rhombohedral CdSnO$_3$ (R3c, No. 161) by DFT-r2SCAN → total magnetic moment 0.00 μB/formula unit
triclinic (H$_3$O)$_4$K$_3$Li(SO$_4$)$_4$ (P1, No. 1) by r2SCAN+rVV10 → total magnetic moment 0.00 μB/formula unit
MgMn2P2 (P-3m1) by DFT-r2SCAN (remark: other calculations of this phase find no net moment) → total magnetic moment 5.56 μB/formula unit
tetragonal Li$_3$Au$_3$Sn$_2$ (P$\bar{4}$m2, No. 115) by DFT-PBEsol → total magnetic moment 0.00 μB/formula unit
trigonal Bi$_2$PoTe$_2$ (P$\bar{3}$m1, No. 164) by r2SCAN+D4 → total magnetic moment 0.00 μB/formula unit
trigonal W$_7$Sb$_8$S$_{14}$ (P3, No. 143) by r2SCAN+D4 → total magnetic moment 0.00 μB/formula unit
orthorhombic Ba$_2$AlSbTe$_2$ (Pnma, No. 62) by r2SCAN+rVV10 → total magnetic moment 0.00 μB/formula unit
tetragonal RbCuMnTe$_2$ (I$\bar{4}$m2, No. 119) by r2SCAN+rVV10 → total magnetic moment 0.00 μB/formula unit
Ti3Tc2Tl (P4/mmm) by DFT-r2SCAN → total magnetic moment 0.00 μB/formula unit
tetragonal AgNdO$_2$ (I4$_1$/amd, No. 141) by DFT-r2SCAN (remark: another spin order may be lower) → total magnetic moment 3.00 μB/formula unit
B2 TiFe by revPBE → total magnetic moment 0.00 μB/formula unit
trigonal Fe$_5$Pb (P$\bar{3}$m1, No. 164) by BEEF-vdW (remark: another spin order may be lower) → total magnetic moment 12.24 μB/formula unit